Calculated properties

| crystal | space group | method | result |
|---|---|---|---|
| MgW2O6 | Pmn2_1 | r2SCAN+U | EFG tensor eigenvalue Vzz for Mg 1.31 ×10²¹ V/m²; magnesium electric field gradient (EFG) asymmetry parameter 0.49; modulus of the magnesium nuclear quadrupole coupling e²Qq/h 6.29 MHz; highest Mg NQR frequency 1.81 MHz; EFG tensor eigenvalue Vzz for W -14.9 ×10²¹ V/m²; tungsten electric field gradient (EFG) asymmetry parameter 0.68 |
| La4AsN2 | Cmcm | r²SCAN | EFG tensor eigenvalue Vzz for As -4.87 ×10²¹ V/m²; arsenic electric field gradient (EFG) asymmetry parameter 0.07; modulus of the arsenic nuclear quadrupole coupling e²Qq/h 36.6 MHz; highest As NQR frequency 18.3 MHz; EFG tensor eigenvalue Vzz for N -1.55 ×10²¹ V/m² |
| Hf2Pt2GaSb | I-42d | r²SCAN | EFG tensor eigenvalue Vzz for Hf -7.32 ×10²¹ V/m²; hafnium electric field gradient (EFG) asymmetry parameter 0.97; modulus of the hafnium nuclear quadrupole coupling e²Qq/h 597 MHz; highest Hf NQR frequency 115 MHz; EFG tensor eigenvalue Vzz for Ga -0.79 ×10²¹ V/m²; gallium electric field gradient (EFG) asymmetry parameter 0.00 |
| ZnAl5 | P4/mmm | r²SCAN | EFG tensor eigenvalue Vzz for Zn -1.09 ×10²¹ V/m²; zinc electric field gradient (EFG) asymmetry parameter 0.00; modulus of the zinc nuclear quadrupole coupling e²Qq/h 3.21 MHz; highest Zn NQR frequency 0.962 MHz |
| EuHgSnS4 | Ama2 | r2SCAN+rVV10 | EFG tensor eigenvalue Vzz for Eu -6.57 ×10²¹ V/m²; europium electric field gradient (EFG) asymmetry parameter 0.41; modulus of the europium nuclear quadrupole coupling e²Qq/h 143 MHz; highest Eu NQR frequency 41.8 MHz; EFG tensor eigenvalue Vzz for Sn -9.45 ×10²¹ V/m²; tin electric field gradient (EFG) asymmetry parameter 0.63 |
| Rh2ZnB2 | I4/mmm | r²SCAN | EFG tensor eigenvalue Vzz for B -1.10 ×10²¹ V/m²; boron electric field gradient (EFG) asymmetry parameter 0.00; modulus of the boron nuclear quadrupole coupling e²Qq/h 1.08 MHz; highest B NQR frequency 0.541 MHz |
| Al2Sn(BO3)2F2 | I4_1/amd | r²SCAN | EFG tensor eigenvalue Vzz for B 2.54 ×10²¹ V/m²; boron electric field gradient (EFG) asymmetry parameter 0.02; modulus of the boron nuclear quadrupole coupling e²Qq/h 2.49 MHz; highest B NQR frequency 1.24 MHz; EFG tensor eigenvalue Vzz for F 9.46 ×10²¹ V/m²; fluorine electric field gradient (EFG) asymmetry parameter 0.32 |
| BaSbTeO6 | P312 | r²SCAN | EFG tensor eigenvalue Vzz for Ba -8.55 ×10²¹ V/m²; barium electric field gradient (EFG) asymmetry parameter 0.00; modulus of the barium nuclear quadrupole coupling e²Qq/h 48.8 MHz; highest Ba NQR frequency 24.4 MHz; EFG tensor eigenvalue Vzz for Sb 3.06 ×10²¹ V/m²; antimony electric field gradient (EFG) asymmetry parameter 0.00 |
| La5Pd2In19 | P4/mmm | r²SCAN | EFG tensor eigenvalue Vzz for Pd -1.71 ×10²¹ V/m²; palladium electric field gradient (EFG) asymmetry parameter 0.00; modulus of the palladium nuclear quadrupole coupling e²Qq/h 27.3 MHz; highest Pd NQR frequency 8.20 MHz |
| KV2O4(SeO3) | Pnma | r2SCAN+U | EFG tensor eigenvalue Vzz for K -1.67 ×10²¹ V/m²; potassium electric field gradient (EFG) asymmetry parameter 0.65; modulus of the potassium nuclear quadrupole coupling e²Qq/h 2.44 MHz; highest K NQR frequency 1.30 MHz; EFG tensor eigenvalue Vzz for Se -35.0 ×10²¹ V/m²; selenium electric field gradient (EFG) asymmetry parameter 0.31 |
| Li3PdGa3O8 | R-3m | r²SCAN | EFG tensor eigenvalue Vzz for Li 0.063 ×10²¹ V/m²; lithium electric field gradient (EFG) asymmetry parameter 0.45; modulus of the lithium nuclear quadrupole coupling e²Qq/h 0.061 MHz; highest Li NQR frequency 0.031 MHz; EFG tensor eigenvalue Vzz for Ga 2.42 ×10²¹ V/m²; gallium electric field gradient (EFG) asymmetry parameter 0.23 |
| orthorhombic silver aluminium oxide | - | r²SCAN | EFG tensor eigenvalue Vzz for Ag 6.42 ×10²¹ V/m²; silver electric field gradient (EFG) asymmetry parameter 0.73; EFG tensor eigenvalue Vzz for Al 0.30 ×10²¹ V/m²; aluminum electric field gradient (EFG) asymmetry parameter 0.25; modulus of the aluminum nuclear quadrupole coupling e²Qq/h 1.07 MHz; highest Al NQR frequency 0.318 MHz |
| Hg3Nb2(SO4)F10 | Fdd2 | r2SCAN+rVV10 | EFG tensor eigenvalue Vzz for Nb 8.25 ×10²¹ V/m²; niobium electric field gradient (EFG) asymmetry parameter 0.17; modulus of the niobium nuclear quadrupole coupling e²Qq/h 63.8 MHz; highest Nb NQR frequency 10.6 MHz; EFG tensor eigenvalue Vzz for S -2.48 ×10²¹ V/m² |
| ScRhAgAu | Pmmm | r²SCAN | EFG tensor eigenvalue Vzz for Ag -5.79 ×10²¹ V/m²; silver electric field gradient (EFG) asymmetry parameter 0.54 |
| CsZnScTe2Se | Cmcm | r2SCAN+rVV10 | EFG tensor eigenvalue Vzz for Cs 7.29 ×10²¹ V/m²; cesium electric field gradient (EFG) asymmetry parameter 0.01; modulus of the cesium nuclear quadrupole coupling e²Qq/h 0.605 MHz; highest Cs NQR frequency 0.130 MHz; EFG tensor eigenvalue Vzz for Zn -1.73 ×10²¹ V/m²; zinc electric field gradient (EFG) asymmetry parameter 0.27 |
| CsKZnSn | P21/m | r²SCAN | EFG tensor eigenvalue Vzz for Sn -2.24 ×10²¹ V/m²; tin electric field gradient (EFG) asymmetry parameter 0.35 |